Simulation summary

full-Heusler NbNi₂Sn
functional: HSE06
formation energy: -0.28 eV per atom

Au₄BaSn₆ (P6̄m2, hexagonal)
functional: r²SCAN
colour CIELAB (L*): 87
colour CIELAB (a*): -1
colour CIELAB (b*): 2
colour CIELAB (C*): 2

RbAg3S2 (C2/m)
functional: r²SCAN
rms displacement along one axis at 0 K (Rb): 0.056 Å
rms displacement along one axis at 0 K (Ag): 0.053 Å
rms displacement along one axis at 0 K (S): 0.059 Å

AlHKP (P6₃mc, hexagonal)
functional: r2SCAN shifted to the HSE06 gap
refractive index at 589 nm (across c): 2.43
refractive index at 589 nm (along c): 2.14

Ca2AuSn (P4/mmm)
functional: r²SCAN
mean Bader basin volume (Ca): 14.4 Å³
mean Bader basin volume (Au): 33.9 Å³
mean Bader basin volume (Sn): 40.1 Å³

Cu2HgSiSeTe3 (Cm)
functional: PET-OMAD-S (machine-learned potential)
lowest optical phonon at the zone centre (negative if imaginary): 28.39 cm⁻¹

C₁₆H₁₄Br₂CuN₂O₄ (C2/c, monoclinic)
functional: r2SCAN+rVV10
nearest neighbours (Cu–O): 1.92 Å

orthorhombic CoTe2 (Pnnm)
functional: r²SCAN
mean interband ε2 from 800 to 2500 nm: 24

NiSbSr (P6₃/mmc, hexagonal)
functional: r2SCAN+rVV10
magnetic moment: 0.09 μB per atom

RbCu2IBr2 (P21/m)
functional: r2SCAN+rVV10
energy above hull: 0.0 meV/atom
cohesive energy: 3.10 eV/atom
density: 4.88 g/cm³
formation energy with spin-orbit coupling: -0.842 eV/atom

SrCu2O4 (I41/a), +1.2% shear strain between [110] and [001]
functional: r²SCAN
mean distance to the nearest neighbour: 1.939 Å
shortest distance from Sr to its first shell of neighbours: 2.539 Å
longest distance from Sr to its first shell of neighbours: 2.610 Å

Y2MgAu4In (P4/mmm)
functional: r²SCAN
states at the Fermi level: 0.44 per eV per atom

Ag₂F₆PdZn (P2₁/c, monoclinic)
functional: r²SCAN
hole mass (at 3° from c): 3.3 m_e
hole mass (at 3° from the normal to the bc plane): 17 m_e
hole mass (along b): 26 m_e

AsGaLa₂ (Cmcm, orthorhombic)
functional: r2SCAN+rVV10
field gradient Vzz (Ga): -4.36 ×10²¹ V/m²
field gradient's asymmetry (Ga): 0.41
quadrupole coupling size (Ga): 18.0 MHz
highest NQR line (Ga): 9.27 MHz
field gradient Vzz (As): -1.14 ×10²¹ V/m²
field gradient's asymmetry (As): 0.40

B4PAs2Sb (Pmm2), +0.5% biaxial strain in the (100) plane
functional: PBEsol
lowest optical phonon at the zone centre (negative if imaginary): 119.4 cm⁻¹
mean lattice thermal conductivity at 300 K: 201.1 W/(m K)
mean lattice thermal conductivity at 300 K with a single isotope of each element: 233.3 W/(m K)

tetragonal YSi₂(101)/triclinic HfZrO₄(110) [baddeleyite (110)] junction
functional: r2SCAN+rVV10
remark: this method failed a lab check: work of separation
work of separation: 1.51 J/m²

ordered Sr₀.₅Ca₃.₅Mn₃TiO₁₁ (P1, triclinic)
functional: HSE06
computed band gap: 0.00 eV

CTe₂V₂ (P3̄m1, trigonal)
functional: r2SCAN+rVV10
resistivity times mean free path along worst axis: 225 ×10⁻¹⁶ Ω m²

Cl₆CrKPb (P312, trigonal)
functional: r2SCAN+U+rVV10 shifted to the HSE06 gap
onset of direct absorption at 1 per μm: 3.51 eV
computed onset above band gap: 0.12 eV
onset of direct absorption at 10 per μm: 4.79 eV
direct absorption at 589 nm: 0.00 per μm
efficiency of an ideal solar cell 0.5 μm thick by direct absorption: 0.5 %

In₂Ni₂Y (P4/nmm, tetragonal)
functional: r²SCAN
mean Bader charge (Y): 1.74 e
mean Bader charge (Ni): -0.72 e
mean Bader charge (In): -0.15 e

InOSrY₂ (P4/mmm, tetragonal)
functional: r²SCAN
mean Bader charge (Sr): 1.20 e
mean Bader charge (Y): 1.36 e
mean Bader charge (In): -2.34 e
mean Bader charge (O): -1.58 e

non-crystalline Al₂₀.₂Ba₈.₈Mg₈.₃Si₆.₆O₄₇.₁N₉
functional: r2SCAN+rVV10
remark: a learned potential made the glass
electronic dielectric constant: 3.06
static dielectric constant: 9.93

PbS₂Sn (Amm2, orthorhombic)
functional: r2SCAN+rVV10
lowest optical phonon at the zone centre (negative if imaginary): -91.75 cm⁻¹

crystalline NbScN2 on amorphous ZrO2 with 7 O/nm² between them
functional: r²SCAN
remark: a learned potential made the glass
work function of the parted electrode: 4.700 eV

Al₂Ga₄S₃Te₃ (Cmc2₁, orthorhombic)
functional: G₀W₀@r2SCAN (with r2SCAN's spin-orbit coupling added)
computed least direct gap by G0W0 with spin-orbit coupling: 2.13 eV
computed excess of the least direct gap over the band gap by G0W0 with spin-orbit coupling: 0.09 eV

non-crystalline CaMgSi₂O₆, Fe replacing Mg (Fe_Mg), mean value for the sites sampled
functional: HSE06
remark: this method failed its lab check; a learned potential made the glass; HSE06 spreads holes too much in silica; only 2 of 6 sites gave a value
effective correlation energy U (charge +1): 2.40 eV

MnSnF6 (P-1)
functional: r2SCAN+rVV10
remark: not the ground state; doubtful: it relaxed to a cell whose proportions differ from the given one's by over 8%
largest spin moment on one atom: 4.425 μB

IO₄Tl(001) surface (I4₁/a, tetragonal), 12.6 Å thick film
functional: LDA
computed smallest direct gap: 2.590 eV

Ge₂Pt (Fm3̄m, cubic), spin-orbit: if heavy
functional: the Boltzmann equation for a metal (on r2SCAN's electron-phonon coupling, with PBEsol's spin-orbit correction)
phonon-limited resistivity at 300 K in r2SCAN, with any correction for spin-orbit coupling: 23.17 μΩ cm
phonon-limited resistivity at 300 K along the best direction in r2SCAN, with any correction for spin-orbit coupling: 23.17 μΩ cm
ratio of the highest to the lowest resistivity by direction in r2SCAN, with any correction for spin-orbit coupling: 1.00
mean free path of electrons at 300 K in r2SCAN, with any correction for spin-orbit coupling: 6.4 nm
Drude lifetime of the electrons at 300 K: 6.76 fs
resistivity at 300 K of a square wire 8 nm wide in r2SCAN, with any correction for spin-orbit coupling: 34.6 μΩ cm

Cl₃KMg (R3̄, rhombohedral)
functional: HSE06+BSE
binding energy of the lowest direct exciton: 1.057 eV
energy of the lowest bright exciton: 5.689 eV
refractive index at 589 nm with excitons: 1.722

Ag₆Mg₂Zn₃ (C2/m, monoclinic)
functional: r²SCAN
mean Bader charge (Mg): 1.57 e
mean Bader charge (Ag): -0.54 e
mean Bader charge (Zn): 0.05 e

C₁₅H₂₀O₄S (P1̄, triclinic)
functional: r2SCAN+rVV10
electrons per atom (filled shells, S 3p): 1.7
band centre from the valence band top (filled shells, S 3p): -7.16 eV